YScTa₂O₈ [P2]
functional: rSCAN
conventional cell volume (12 atoms): 146.2 Å³

MgGe₂ [R-3m]
functional: WC
conventional cell volume (hexagonal axes, 9 atoms): 187.2 Å³

VTiSi [P4/nmm]
functional: PET-OMat-S (machine-learned potential)
conventional cell volume: 86.82 Å³
number of formula units Z: 2
volume per atom: 14.47 Å³

InGaO3 [R3c]
functional: SevenNet-l3i5 (machine-learned potential)
conventional cell volume (hexagonal axes, 30 atoms): 345.2 Å³
volume per atom: 11.51 Å³

Y2O2Se [P-3m1]
functional: AM05
conventional cell volume (Z = 1): 84.59 Å³

Sr₂H₂ClBr [P4mm]
functional: LDA
conventional cell volume (Z = 1): 114.8 Å³

BaOs(PO₄)₂ [C2/m]
functional: r2SCAN
conventional cell volume: 331.4 Å³
number of atoms in the cell: 24

NaHoSe₂ [R-3m]
functional: r2SCAN
conventional cell volume (hexagonal axes, Z = 3): 302.8 Å³

SnS [P63/mmc]
functional: r²SCAN-L
conventional cell volume: 100.1 Å³
number of formula units Z: 2

Al₃BSb₄ [R3m]
functional: MACE-MPA-0 (machine-learned potential)
conventional cell volume (hexagonal axes): 650.4 Å³
number of formula units Z: 3
volume per atom: 27.10 Å³

Y₂Ti₃B₂ [P2/c]
functional: r2SCAN
conventional cell volume (70 atoms): 1300 Å³

SrMgPt [P4/nmm]
functional: r2SCAN
conventional cell volume (6 atoms): 147.2 Å³

EuPd5 [F-43m]
functional: PBEsol
conventional cell volume: 409.0 Å³
number of formula units Z: 4

mercury(II) hexafluorosilicate [R-3m]
functional: r2SCAN
conventional cell volume (hexagonal axes): 262.8 Å³
number of atoms in the cell: 24
volume per atom: 10.95 Å³

Be₂Sn₂P₃Sb [C2]
functional: PBEsol
conventional cell volume (16 atoms): 340.7 Å³

Y4Bi3P [Cmmm]
functional: r²SCAN+rVV10
conventional cell volume: 462.6 Å³
number of formula units Z: 2
volume per atom: 28.91 Å³